Calculated properties

1. Mg2Au8Sb (C2/m): r2SCAN meta-GGA colour parameter L* 88, a* coordinate in CIELAB color space 0.00, CIE b* 5, C* value in CIELAB color space 5
2. K3SmGa3B12S12I (P6_322): rev-vdW-DF2 formation energy -0.83 eV/atom
3. Ti2SnC MAX phase: r2SCAN meta-GGA formation energy -0.80 eV/atom
4. Sr3In4Ga2 (C2/m), (010) slab, 7.3 Å film: r2SCAN meta-GGA mean nearest-neighbour distance 2.980 Å, film thickness (nucleus to nucleus) 5.079 Å, minimum distance between any two atoms 2.728 Å
5. LiYCl4 (C2/m): HSE06+BSE binding energy of the first direct exciton 1.226 eV, 589 nm refractive index with excitonic contributions included 1.882
6. La8As2Te4SeS (C2/m): PET-OMat-S (machine-learned potential) modulus of rigidity (Hill average) 28.88 GPa, modulus of elasticity (Hill average) 74.47 GPa, Poisson's ratio (Voigt–Reuss–Hill average) 0.289, longitudinal acoustic velocity (polycrystalline average) 3.938 km s⁻¹, polycrystalline shear wave velocity 2.145 km s⁻¹, Debye temperature from elastic constants 226.4 K
7. Ba2PtHfO6 (Fm-3m), at 300 K: r2SCAN meta-GGA upper cut-off frequency enclosing 50% of the integrated spectral thermal conductivity κ(ω) 77 1/cm, upper cut-off frequency enclosing 90% of the integrated spectral thermal conductivity κ(ω) 214 1/cm
8. HfRhZn (Cmcm): r2SCAN meta-GGA Fermi-level DOS including spin-orbit effects 0.43 per eV per atom, cohesive energy per atom with spin-orbit coupling (SOC) 4.99 eV/atom
9. Zr4NiGe (I422): r2SCAN meta-GGA width of the energy range where the principal components of Re ε differ in sign 0.00 eV, mean imaginary part of the interband dielectric function from 800 to 2500 nm 49
10. BiInSb2Se6 (Cm), 2D sheet, 1 layer: r2SCAN+D3(BJ) cleavage energy 0.32 J/m²
11. MgNi2O3(O2) (Cmcm): r2SCAN+U logarithmic volume derivative of the magnetic moment 0.24, bulk modulus of elasticity 69.7 GPa
12. CuGeAsSe (R3m): r2SCAN meta-GGA ⟨ωph⟩ 163 1/cm, Debye temperature from the mean phonon frequency 313 K, largest phonon band gap 19 1/cm, zero-point energy 30.3 meV atom⁻¹, specific heat capacity at constant volume cV (T = 298 K) 0.324 J g⁻¹ K⁻¹
13. Mg2FeCoGe2 (Ibam): r2SCAN meta-GGA Fe 3d contribution to N(EF) in states per eV per Fe atom 0.33, Co 3d contribution to N(EF) in states per eV per Co atom 0.52, Ge 4s contribution to N(EF) in states per eV per Ge atom 0.019, Ge 4p contribution to N(EF) in states per eV per Ge atom 0.21
14. ZnP2S6 (C2/c), In_Zn defect, in the growth that favours it most: r2SCAN with HSE06 band edges (remark: further charges may be stable) formation energy (EF = Eg/2) 0.81 eV
15. Cd3BeTe4 (P-43m), (100) slab: r2SCAN meta-GGA surface energy 0.40 J/m²
16. Mg2Pd6Cu (P4_2/mnm): r2SCAN meta-GGA plasma frequency 4.24 eV, rms Fermi velocity ⟨v_F²⟩^(1/2) 7.36 ×10⁵ m/s, ρ·λ 20.5 ×10⁻¹⁶ Ω m², minimum plasma frequency 2.87 eV, maximum plasma frequency 4.77 eV, product of bulk resistivity and mean free path (ρ0λ) along the optimal axis 16.3 ×10⁻¹⁶ Ω m²